Computed values

r²SCAN predicts that CaY2Pd9 (P4/mmm) has a L* (CIELAB colour) of 75, an a* of -5, a CIELAB yellow-blue coordinate b* of -6 and a chroma (C*ab) of 8.
r²SCAN predicts that ScPdPtAl (F-43m, #216) has a L* (CIELAB colour) of 73, an a* of 15, a CIELAB yellow-blue coordinate b* of 14 and a chroma (C*ab) of 21.
r²SCAN predicts that NbRhIrZn (I-4m2, #119) has a L* (CIELAB colour) of 78, an a* of 0.00, a CIELAB yellow-blue coordinate b* of -1 and a chroma (C*ab) of 1.
r²SCAN predicts that LaNiSb2 (I4/mmm, #139) has a L* (CIELAB colour) of 75, an a* of -5, a CIELAB yellow-blue coordinate b* of 6 and a chroma (C*ab) of 8.
r²SCAN predicts that ScTiAg (Cmcm) has a L* (CIELAB colour) of 79, an a* of -1, a CIELAB yellow-blue coordinate b* of 0.00 and a chroma (C*ab) of 1.
r²SCAN predicts that SrMgRhZn2 (P4/mmm) has a L* (CIELAB colour) of 69, an a* of -6, a CIELAB yellow-blue coordinate b* of 4 and a chroma (C*ab) of 7.
r²SCAN predicts that Cu2ZnInSe4 (I-42m, #121) has a L* (CIELAB colour) of 50, an a* of -7, a CIELAB yellow-blue coordinate b* of -7 and a chroma (C*ab) of 10.
r²SCAN gives Mg7Sb (Fm-3m, #225) a L* (CIELAB colour) of 91, an a* of -3, a CIELAB yellow-blue coordinate b* of -2 and a chroma (C*ab) of 3.